According to HSE06 hybrid DFT, Sn2Si2O7 in P-1 has a calculated band gap of 4.02 eV.